r2SCAN+U+rVV10 predicts that NiTeO4 (P2/m) has an elastic constant (C11) of 52.1 GPa, an elastic constant (C12) of 36.6 GPa, an elastic constant (C13) of 37.7 GPa, an elastic constant (C22) of 350 GPa, an elastic constant (C23) of 69.3 GPa and an elastic constant (C33) of 217 GPa. r²SCAN gives orthorhombic FeTaGe (#62) an elastic constant (C44) of 99.4 GPa, an elastic constant (C55) of 76.5 GPa and an elastic constant (C66) of 157 GPa. r²SCAN gives orthorhombic Al₃AuBa (#63) an elastic constant (C11) of 96.3 GPa, an elastic constant (C12) of 57.4 GPa, an elastic constant (C13) of 53.1 GPa, an elastic constant (C22) of 99.1 GPa, an elastic constant (C23) of 39.1 GPa and an elastic constant (C33) of 95.7 GPa. r2SCAN+U gives BaV2(P2O7)2 (C2/c) an elastic constant (C46) of 11.4 GPa. r²SCAN gives V5Ga2Si (I4/mcm) an elastic constant (C11) of 306 GPa, an elastic constant (C12) of 38.0 GPa, an elastic constant (C13) of 90.6 GPa, an elastic constant (C33) of 253 GPa, an elastic constant (C44) of 93.6 GPa and an elastic constant (C66) of 103 GPa. r²SCAN predicts that tetragonal ordered Sr₁.₅Ca₀.₅Mg (#123) has an elastic constant (C11) of 26.5 GPa, an elastic constant (C12) of 12.6 GPa, an elastic constant (C13) of 14.8 GPa, an elastic constant (C33) of 22.9 GPa, an elastic constant (C44) of 17.5 GPa and an elastic constant (C66) of 15.3 GPa. r²SCAN predicts that Gd2S3-type yttria has an elastic constant (C44) of 59.3 GPa, an elastic constant (C55) of 82.0 GPa and an elastic constant (C66) of 70.3 GPa. r2SCAN+rVV10 predicts that GeB2O3F2 (P31m) has an elastic constant (C11) of 279 GPa, an elastic constant (C12) of 83.5 GPa, an elastic constant (C13) of 14.6 GPa, an elastic constant (C33) of 70.4 GPa, an elastic constant (C44) of 36.7 GPa and an elastic constant (C15) of 5.2 GPa. r2SCAN+U predicts that rhombohedral NiTi₂P₃O₁₂ (#167) has an elastic constant (C11) of 256 GPa, an elastic constant (C12) of 120 GPa, an elastic constant (C13) of 95.1 GPa, an elastic constant (C33) of 201 GPa, an elastic constant (C44) of 58.8 GPa and an elastic constant (C14) of -3.1 GPa. r²SCAN gives monoclinic Ta₃ZrN₆ (#11) an elastic constant (C46) of 2.1 GPa. r²SCAN predicts that C15 TaV2 (Fd-3m) has an elastic constant (C11) of 268 GPa, an elastic constant (C12) of 179 GPa and an elastic constant (C44) of 25.6 GPa. r²SCAN predicts that orthorhombic Al₅Ru₆Ti (#65) has an elastic constant (C11) of 378 GPa, an elastic constant (C12) of 135 GPa, an elastic constant (C13) of 156 GPa, an elastic constant (C22) of 379 GPa, an elastic constant (C23) of 155 GPa and an elastic constant (C33) of 359 GPa. r2SCAN+rVV10 predicts that Zr3Sn2S8 (C2/m) has an elastic constant (C11) of 78.1 GPa, an elastic constant (C12) of 24.8 GPa, an elastic constant (C13) of 35.2 GPa, an elastic constant (C22) of 95.2 GPa, an elastic constant (C23) of 42.5 GPa and an elastic constant (C33) of 88.0 GPa. r2SCAN+U gives trigonal Ta₂NiSr₃O₉ (#164) an elastic constant (C11) of 282 GPa, an elastic constant (C12) of 103 GPa, an elastic constant (C13) of 104 GPa, an elastic constant (C33) of 288 GPa, an elastic constant (C44) of 88.7 GPa and an elastic constant (C14) of -1.9 GPa. r2SCAN+U predicts that monoclinic VBiO₃ (#14) has an elastic constant (C46) of -0.3 GPa. r2SCAN+rVV10 gives C5H7N3 (P212121) an elastic constant (C44) of 4.6 GPa, an elastic constant (C55) of 9.9 GPa and an elastic constant (C66) of 11.4 GPa.